Task: estimate the r2SCAN+U result for Cs3NpBr6 in P2_1/c.
Answer: hull distance 20 meV per atom and mass density 4.04 g/cc

Q: What does r2SCAN+rVV10 give for Nb3I7Cl in P3m1?
A: The hull distance is 21 meV per atom, the atomization energy per atom is 3.65 eV atom⁻¹, the mass density is 5.85 g/cc and the ΔEf with SOC is -0.748 eV atom⁻¹.

Q: What does r2SCAN give for PuClF in P-6m2?
A: The hull distance is 26 meV per atom, the atomization energy per atom is 4.81 eV atom⁻¹, the mass density is 8.67 g/cc and the ΔEf with SOC is -2.920 eV atom⁻¹.

Task: estimate the r2SCAN+U+rVV10 result for Fr3NaMn2Cl8 in P-3m1.
Answer: hull distance 46 meV per atom, mass density 3.97 g/cc and ΔEf with SOC -1.966 eV atom⁻¹

Task: estimate the r2SCAN+rVV10 result for calcium chloride iodide in C2/m.
Answer: hull distance 21 meV per atom, atomization energy per atom 3.97 eV atom⁻¹, mass density 3.28 g/cc and ΔEf with SOC -2.298 eV atom⁻¹

Task: estimate the r2SCAN+U result for Cs2BaCo2O6 in C2/m.
Answer: hull distance 148 meV per atom and mass density 4.29 g/cc

Q: What does r2SCAN+rVV10 give for SrYInCl6 in P-31c?
A: The hull distance is 60 meV per atom, the atomization energy per atom is 4.22 eV atom⁻¹ and the mass density is 2.89 g/cc.

Q: What does r2SCAN give for Li2CuSiO4 in I-42m?
A: The hull distance is 52 meV per atom, the atomization energy per atom is 5.08 eV atom⁻¹ and the mass density is 3.53 g/cc.

Task: estimate the r2SCAN+U result for NiSc2B4O10 in P2_1/c.
Answer: hull distance 0.0 meV per atom and mass density 4.14 g/cc

Q: What does r2SCAN+U give for HgV2(P2O7)2 in P-1?
A: The hull distance is 0.0 meV per atom, the mass density is 4.14 g/cc and the ΔEf with SOC is -2.358 eV atom⁻¹.

Task: estimate the r2SCAN result for K2CaCd2O4 in C2/m.
Answer: hull distance 22 meV per atom, atomization energy per atom 3.62 eV atom⁻¹ and mass density 4.27 g/cc

In the lab, Pb5Cu2(CO3)(SO4)3(OH)6 (Pmn21) shows a density of 5.69 g/cm³ (caledonite, calculated from X-ray cell).
Task: estimate the r2SCAN+rVV10 result for caledonite Pb5Cu2(CO3)(SO4)3(OH)6.
Answer: hull distance 6 meV per atom, atomization energy per atom 4.40 eV atom⁻¹, mass density 5.81 g/cc and ΔEf with SOC -1.342 eV atom⁻¹

Task: estimate the r2SCAN result for BaZrWO6 in P-31c.
Answer: hull distance 91 meV per atom, atomization energy per atom 6.71 eV atom⁻¹, mass density 5.90 g/cc and ΔEf with SOC -3.068 eV atom⁻¹

Task: estimate the r2SCAN+U+rVV10 result for K3SrMn2Cl9 in P-3m1.
Answer: hull distance 70 meV per atom and mass density 2.49 g/cc

Task: estimate the r2SCAN result for Rb2PtAuO4 in Amm2.
Answer: hull distance 59 meV per atom, atomization energy per atom 3.69 eV atom⁻¹, mass density 5.97 g/cc and ΔEf with SOC -0.960 eV atom⁻¹

Q: What does r2SCAN give for AgScW2O8 in C2/c?
A: The hull distance is 0.0 meV per atom, the atomization energy per atom is 6.21 eV atom⁻¹, the mass density is 7.29 g/cc and the ΔEf with SOC is -2.401 eV atom⁻¹.

Q: What does r2SCAN+rVV10 give for Cs2InSb in Amm2?
A: The hull distance is 86 meV per atom, the atomization energy per atom is 2.23 eV atom⁻¹, the mass density is 4.35 g/cc and the ΔEf with SOC is -0.481 eV atom⁻¹.

As measured, Sr3(PO4)2 (trigonal, R-3m) has a density of 4.53 g/cm³.
Task: estimate the r2SCAN result for tristrontium phosphate in Cmce.
Answer: hull distance 55 meV per atom, atomization energy per atom 5.79 eV atom⁻¹ and mass density 3.89 g/cc

Task: estimate the r2SCAN+U result for Mn(PO4)(OH) in P-1.
Answer: hull distance 9 meV per atom and mass density 3.47 g/cc

Q: What does r2SCAN+rVV10 give for RaCeCuS3 in Cmcm?
A: The hull distance is 0.0 meV per atom, the atomization energy per atom is 5.16 eV atom⁻¹, the mass density is 5.78 g/cc and the ΔEf with SOC is -1.924 eV atom⁻¹.

Q: What does r2SCAN give for AgZn2GaS4 in I-42m?
A: The hull distance is 10 meV per atom, the atomization energy per atom is 3.36 eV atom⁻¹ and the mass density is 4.42 g/cc.

Q: What does r2SCAN give for Na5PuO5 in C2/m?
A: The hull distance is 0.0 meV per atom, the atomization energy per atom is 4.23 eV atom⁻¹, the mass density is 4.72 g/cc and the ΔEf with SOC is -2.184 eV atom⁻¹.

Q: What does r2SCAN give for Tc(SeO3)2 in P2_1/c?
A: The hull distance is 0.0 meV per atom, the atomization energy per atom is 4.22 eV atom⁻¹ and the mass density is 4.08 g/cc.

Q: What does r2SCAN+rVV10 give for ScIn4I7 in C2/m?
A: The hull distance is 57 meV per atom, the atomization energy per atom is 2.85 eV atom⁻¹, the mass density is 4.98 g/cc and the ΔEf with SOC is -0.753 eV atom⁻¹.